First-principles data

compound; space group; case; theory; lowest optical-branch frequency at the BZ center (negative for an imaginary mode) [cm⁻¹]
tetragonal GeO8Si3; P-4, No. 81; -; DFT (PBEsol); 36.35
PtAg3; Pm-3m; +1% uniaxial strain along [001]; HISS; 111.5
Cs2Sn2Cl5I; Amm2; +2% biaxial strain in the (001) plane, other dimensions held; MACE-MPA-0 (machine-learned potential); -108.0
cubic Hf3OTa; Pm-3m, No. 221; +4.5% [110] uniaxial strain, lateral dimensions fixed; DFT (r2SCAN); 93.46
monoclinic SSnTe; C2/m, No. 12; -; rVV10; 50.64
Zn2Si; Fm-3m; -; WC; 175.6
tetragonal Cr4Ru; I4/m, No. 87; (001) biaxial strain, ε = +1%; DFT (r2SCAN); 169.2
trigonal I6TiV; P-31m, No. 162; at the lattice parameters of ZrVI6; r2SCAN+D3(BJ); -66.23